First-principles data

With r2SCAN meta-GGA, we obtain for Ti4Be2C5 [P-3m1] a volume of 9.2 Å³ per atom.
Calculations on Sc3Si5 [Fdd2] with r2SCAN meta-GGA yield a volume of 17.0 Å³ per atom.
Calculations on Al₃NiCuIrZr₃ [P-6] with r2SCAN meta-GGA yield a volume of 16.6 Å³ per atom.
Calculations on Ga₅B₃As₈ [R3m] with DFT (PBEsol) yield a volume of 19.1 Å³ per atom.